Simulation summary

DFT (r2SCAN) predicts that NiAgAs2 [P-3m1] has a Ni 3d projected DOS at the Fermi level (states/eV per Ni atom) of 0.34, an Ag 4d projected DOS at the Fermi level (states/eV per Ag atom) of 0.067, an As 4s projected DOS at the Fermi level (states/eV per As atom) of 0.045 and an As 4p projected DOS at the Fermi level (states/eV per As atom) of 0.34. DFT (r2SCAN) predicts that ErCd [Pm-3m] has an Er 5d projected DOS at the Fermi level (states/eV per Er atom) of 1.16 and a Cd 4d projected DOS at the Fermi level (states/eV per Cd atom) of 0.022. DFT (r2SCAN) gives MgTi2 [Cmcm] a Ti 3d projected DOS at the Fermi level (states/eV per Ti atom) of 0.55. DFT (r2SCAN) predicts that CaAu2Ga4 [Pnma] has a Ca 3d projected DOS at the Fermi level (states/eV per Ca atom) of 0.27, an Au 5d projected DOS at the Fermi level (states/eV per Au atom) of 0.081, a Ga 4s projected DOS at the Fermi level (states/eV per Ga atom) of 0.077 and a Ga 4p projected DOS at the Fermi level (states/eV per Ga atom) of 0.30. DFT (r2SCAN) predicts that MgHf2FeIr2Al2 [P-4m2] has a Hf 5d projected DOS at the Fermi level (states/eV per Hf atom) of 0.31, a Fe 3d projected DOS at the Fermi level (states/eV per Fe atom) of 1.60, an Ir 5d projected DOS at the Fermi level (states/eV per Ir atom) of 0.28 and an Al 3p projected DOS at the Fermi level (states/eV per Al atom) of 0.20. DFT (r2SCAN) gives HfZrIn2 [Cmmm] a Hf 5d projected DOS at the Fermi level (states/eV per Hf atom) of 0.83, a Zr 4d projected DOS at the Fermi level (states/eV per Zr atom) of 0.88, an In 5s projected DOS at the Fermi level (states/eV per In atom) of 0.023 and an In 5p projected DOS at the Fermi level (states/eV per In atom) of 0.17. DFT (r2SCAN) gives HgTl2Pb2 [I4/mmm] a Hg 5d projected DOS at the Fermi level (states/eV per Hg atom) of 0.009, a Tl 6s projected DOS at the Fermi level (states/eV per Tl atom) of 0.061, a Tl 6p projected DOS at the Fermi level (states/eV per Tl atom) of 0.44, a Pb 6s projected DOS at the Fermi level (states/eV per Pb atom) of 0.065 and a Pb 6p projected DOS at the Fermi level (states/eV per Pb atom) of 0.31. DFT (r2SCAN) predicts that Gd3Os4Ge13 [Pm-3n] has a Gd 5d projected DOS at the Fermi level (states/eV per Gd atom) of 0.30, a Gd 4f projected DOS at the Fermi level (states/eV per Gd atom) of 0.059, an Os 5d projected DOS at the Fermi level (states/eV per Os atom) of 0.50, a Ge 4s projected DOS at the Fermi level (states/eV per Ge atom) of 0.029 and a Ge 4p projected DOS at the Fermi level (states/eV per Ge atom) of 0.26. DFT (r2SCAN) predicts that Sc6CoSn2 [P-62m] has a Sc 3d projected DOS at the Fermi level (states/eV per Sc atom) of 0.88, a Co 3d projected DOS at the Fermi level (states/eV per Co atom) of 0.43, a Sn 5s projected DOS at the Fermi level (states/eV per Sn atom) of 0.012 and a Sn 5p projected DOS at the Fermi level (states/eV per Sn atom) of 0.23. DFT (r2SCAN) gives Y2Si [Pnma] an Y 4d projected DOS at the Fermi level (states/eV per Y atom) of 0.46 and a Si 3p projected DOS at the Fermi level (states/eV per Si atom) of 0.089. r²SCAN+rVV10 gives Ba2In2Sb3 [C2/m] a Ba 5d projected DOS at the Fermi level (states/eV per Ba atom) of 0.11, an In 5s projected DOS at the Fermi level (states/eV per In atom) of 0.11, an In 5p projected DOS at the Fermi level (states/eV per In atom) of 0.076, a Sb 5s projected DOS at the Fermi level (states/eV per Sb atom) of 0.017 and a Sb 5p projected DOS at the Fermi level (states/eV per Sb atom) of 0.17. DFT (r2SCAN) predicts that Ni2ZnIn2 [Immm] has a Ni 3d projected DOS at the Fermi level (states/eV per Ni atom) of 0.54, a Zn 3d projected DOS at the Fermi level (states/eV per Zn atom) of 0.013, an In 5s projected DOS at the Fermi level (states/eV per In atom) of 0.084 and an In 5p projected DOS at the Fermi level (states/eV per In atom) of 0.36. DFT (r2SCAN) predicts that Cu5Au4Zn2 [P2/m] has a Cu 3d projected DOS at the Fermi level (states/eV per Cu atom) of 0.090, an Au 5d projected DOS at the Fermi level (states/eV per Au atom) of 0.080 and a Zn 3d projected DOS at the Fermi level (states/eV per Zn atom) of 0.005. DFT (r2SCAN) gives AuIn2Ga2 [P4/mbm] an Au 5d projected DOS at the Fermi level (states/eV per Au atom) of 0.069, an In 5s projected DOS at the Fermi level (states/eV per In atom) of 0.16, an In 5p projected DOS at the Fermi level (states/eV per In atom) of 0.27, a Ga 4s projected DOS at the Fermi level (states/eV per Ga atom) of 0.086 and a Ga 4p projected DOS at the Fermi level (states/eV per Ga atom) of 0.34. DFT (r2SCAN) gives LaNi4Al6 [P-6m2] a La 5d projected DOS at the Fermi level (states/eV per La atom) of 0.78, a La 4f projected DOS at the Fermi level (states/eV per La atom) of 0.082, a Ni 3d projected DOS at the Fermi level (states/eV per Ni atom) of 0.49 and an Al 3p projected DOS at the Fermi level (states/eV per Al atom) of 0.30. DFT (r2SCAN) gives Hf2Mn3Ga [P6_3/mmc] a Hf 5d projected DOS at the Fermi level (states/eV per Hf atom) of 0.80, a Mn 3d projected DOS at the Fermi level (states/eV per Mn atom) of 0.62, a Ga 4s projected DOS at the Fermi level (states/eV per Ga atom) of 0.019 and a Ga 4p projected DOS at the Fermi level (states/eV per Ga atom) of 0.40.